Calculated properties

According to r2SCAN meta-GGA, Fe3SnSi (space group P-6m2) has a maximum local moment m_max of 2.66 μB, a μ_0M of 1.10 T, a magnitude of the spin polarization at the Fermi level of 43 % and an energy by which FM order is favored over the best competing order of 20 meV per magnetic atom.
At the r2SCAN+rVV10 level, C12H15N3O4 (space group P1, no. 1) shows a ⟨q_Bader⟩(C) of 0.48 e, a ⟨q_Bader⟩(O) of -1.18 e and a ⟨q_Bader⟩(N) of -1.32 e.
According to r2SCAN meta-GGA, Ga4AgPt3Y2 (space group P-4m2, no. 115) has a density of states at the Fermi level of 0.48 per eV per atom.
At the r2SCAN+U shifted to the HSE06 gap level, PaCr2CdO8 (space group I-4m2, no. 119) shows an ordinary index n_o at 589 nm (E ⊥ c) of 2.31 and a refractive index n_c at 589 nm of 2.63.
According to r2SCAN+rVV10, Ac2IrTe (space group R-3m) has a 6d-projected local density of states at the Fermi level per eV per actinium atom of 0.71, a 5f-projected local density of states at the Fermi level per eV per actinium atom of 0.10, a 5d-projected local density of states at the Fermi level per eV per iridium atom of 0.082, a 5s-projected local density of states at the Fermi level per eV per tellurium atom of 0.012 and a 5p-projected local density of states at the Fermi level per eV per tellurium atom of 0.19.
According to r2SCAN meta-GGA, Sc2MnNiGa4 (space group Amm2) has a 3d-projected electron count per Sc site in the occupied bands of 1.9, a barycentre of the filled part of the Sc 3d band referenced to the Fermi energy of -1.95 eV, a 3d-projected electron count per Mn site in the occupied bands of 5.6, a barycentre of the filled part of the Mn 3d band referenced to the Fermi energy of -2.94 eV, a 3d-projected electron count per Ni site in the occupied bands of 8.9 and a barycentre of the filled part of the Ni 3d band referenced to the Fermi energy of -2.02 eV.
According to HSE06 hybrid DFT, Ni2SbTe3 (space group C2/m) has a calculated band gap of 0.00 eV.
At the HSE06 hybrid DFT level, GaZnAgS3 (space group C222, no. 21) shows a calculated band gap of 2.08 eV.
According to r2SCAN meta-GGA, ZnAuSc (space group P-62m, no. 189) has an unscreened free-electron (Drude) plasma energy of 3.91 eV, a minimum Drude plasma frequency over polarization directions of 3.02 eV, a lowest plasmon energy of 12.21 eV, a localized surface plasmon resonance quality factor −ε_1/ε_2 at 633 nm of 0.30, a solar energy absorption of an opaque layer of 39 % and a visible transmittance T_vis at a film thickness of 10 nm of 24 %.
According to MACE-MPA-0 (machine-learned potential), AlZn3ScO6 (space group R3m, no. 160) has a lowest ω_opt(Γ) (< 0 if imaginary) of 58.47 cm-1.
At the BLYP+U level, Na substituting for Ca (site 1 of 2) in CaMoO4 (space group C2/m) (1 in 4) shows a M_tot per cell of 1 μB and a highest spin magnetic moment among all atomic sites of 0.228 μB.
According to r2SCAN meta-GGA, ZnCu16Sr2 (space group R3m, no. 160) has a 3d-projected electron count per Cu site in the occupied bands of 9.8, a barycentre of the filled part of the Cu 3d band referenced to the Fermi energy of -3.09 eV, a 3d-projected electron count per Zn site in the occupied bands of 10 and a barycentre of the filled part of the Zn 3d band referenced to the Fermi energy of -7.72 eV.
According to r2SCAN+rVV10, a cubic GaP(110)/spinel MgSc2S4(110) stack has a work of separation (WoS) of 0.70 J m-2, a shortest interfacial contact distance of 2.34 Å and an interfacial dipole shift of 0.46 eV.
At the r2SCAN meta-GGA level, Fe5Ga3Ge2 (space group Cmcm) shows a shear elastic modulus of 68.9 GPa, a modulus of elasticity of 174 GPa, a ν of 0.26, a D_calc of 7.64 g cm⁻³, an inverse volume compressibility of 123 GPa and a universal anisotropy index A^U of 0.17.
According to rVV10, C6H14F2N2O10Sn2 (space group P-1) (at 3 GPa) (remark: doubtful) has a directionally averaged hole effective mass (harmonic mean) of 2.406 m0.
According to PET-OMat-S (machine-learned potential), an Y(Ag) center in chalcopyrite GaAgS2 (space group I-42d, no. 122) (1 in 16) has an energy of substitution of -2.26 eV.